## V2PdAuS4 (P-3m1)
PET-MAD-S 1.6 (machine-learned potential) results
unit cell volume: 131.5 Å³
number of formula units Z: 1